Simulation summary

[DFT-r2SCAN] Ag3GeSe2S2 (space group C2, No. 5): highest phonon frequency = 355 cm-1, mean phonon frequency = 147 cm-1, Debye temperature of the mean phonon frequency = 282 K, widest phonon gap = 81 cm-1, zero point energy = 27.4 meV/atom, isochoric specific heat at 298 K = 0.305 J/(g K)
[DFT-r2SCAN] AlGaNb4C2 (space group P-6m2, No. 187): permittivity at 633 nm (ε1) = 6.5, permittivity at 633 nm (ε2) = 16